Calculated properties

PET-OMAD-S (machine-learned potential) run on TaNb₃N₄ (space group P6̄m2) finished: unit cell volume = 85.32 Å³, number of formula units Z = 1, volume per atom = 10.67 Å³
HISS run on ScRhSnAl₄ (space group P4/mmm) finished: unit cell volume = 123.5 Å³, number of formula units Z = 1
r²SCAN run on Ca₂Ag₂F₇ (space group C2/m) finished: unit cell volume (22 atoms) = 327.1 Å³
r²SCAN run on Cu4ZrSnSe6 (space group Cm) finished: unit cell volume = 557.9 Å³, number of atoms in the cell = 24
SOGGA run on Pb₅CdSe₃S₃ (space group P4/mmm) finished: unit cell volume = 309.7 Å³, number of formula units Z = 1, volume per atom = 25.81 Å³
rVV10 run on Na2PtI4Br2 (space group P-1) finished: unit cell volume = 294.6 Å³, number of atoms in the cell = 9, volume per atom = 32.73 Å³
GGA-PBEsol run on Ca₃Mn₂CoRu₃P₆ (space group F222) finished: unit cell volume = 897.5 Å³, number of atoms in the cell = 60, volume per atom = 14.96 Å³
GGA-PBEsol run on SnPb5S2Se4 (space group C2/m) finished: unit cell volume = 651.0 Å³, number of atoms in the cell = 24